- LuGeNO2 (Imma, no. 74): PBEsol conventional cell volume 210.9 Å³, number of atoms in the cell 20